Simulation summary

- Ba2H5Rh in I4mm, tetragonal: PET-OMat-S (machine-learned potential) cell volume V 264.8 Å³, number of atoms in the cell 16
- HfTiN2 in P63/mmc: DFT-r2SCAN unit cell volume (8 atoms) 85.50 Å³, volume per atom 10.69 Å³
- Br4O12Sr6Te4 in C2/m, monoclinic: DFT-r2SCAN cell volume V 1041 Å³, number of formula units Z 2
- Fe5Ga in C2/m, monoclinic: DFT-PBEsol conventional cell volume 136.1 Å³, number of atoms in the cell 12, volume per atom 11.34 Å³
- Mg2Y3Sn in P-3m1: DFT-r2SCAN cell volume V (6 atoms) 160.3 Å³
- Ti4SnTe8 in R-3m: r²SCAN+rVV10 unit cell volume (hexagonal axes, Z = 3) 1148 Å³, volume per atom 29.43 Å³
- K6Fe2O5 in Cm: DFT-r2SCAN volume of the unit cell 516.0 Å³, number of atoms in the cell 26, volume per atom 19.85 Å³
- AlBF8Mg in Cm, monoclinic: rVV10 volume of the unit cell 284.2 Å³, number of atoms in the cell 22, volume per atom 12.92 Å³
- Ag2Hg2S4SeSi in C2, monoclinic: DFT-r2SCAN conventional cell volume 475.8 Å³, number of formula units Z 2, volume per atom 23.79 Å³
- GaInNi4Tm2 in Pmm2, orthorhombic: DFT-PBEsol unit-cell volume 128.0 Å³, number of formula units Z 1
- Heusler Co2MnGa in Fm-3m: AM05 unit cell volume 178.1 Å³, number of atoms in the cell 16
- W2S3Se in Pm: vdW-DF unit-cell volume 124.3 Å³, number of formula units Z 1
- WMo3N2 in Imm2: r²SCAN+rVV10 cell volume 144.7 Å³, number of formula units Z 2
- GaSn5Te6 in C2/m, monoclinic: r²SCAN+rVV10 cell volume (24 atoms) 731.8 Å³
- AsPSr2Zn in Cmc21, orthorhombic: DFT-r2SCAN conventional cell volume (20 atoms) 525.1 Å³, volume per atom 26.26 Å³
- IrZnIn2 in P63/mmc: HSEsol volume of the conventional unit cell (Z = 2) 142.9 Å³
- Cl8Ga2Tl in C2/m, monoclinic: r²SCAN+rVV10 unit cell volume (Z = 2) 614.0 Å³
- H4Li2Mg in Pbam, orthorhombic: DFT-r2SCAN cell volume 131.5 Å³, number of formula units Z 2
- Ge2BiSb3Te8 in Pm: rev-vdW-DF2 volume of the unit cell (Z = 1) 442.3 Å³
- CaH3Ir in Cmcm, orthorhombic: DFT-r2SCAN cell volume (20 atoms) 206.0 Å³
- α-quartz germanium(IV) oxide in P3221, trigonal: rigid-ion Morse (force field) cell volume V (Z = 3) 149.6 Å³
- Al2Ni3Pt3 in Pmmm, orthorhombic: PET-OMat-S (machine-learned potential) unit cell volume 105.7 Å³, number of formula units Z 1
- CHfInNb in P-3m1, trigonal: HISS unit-cell volume (Z = 2) 131.7 Å³, volume per atom 16.46 Å³
- Ga2Al3NP4 in Cm: SevenNet-0 (machine-learned potential) cell volume (Z = 2) 370.7 Å³, volume per atom 18.54 Å³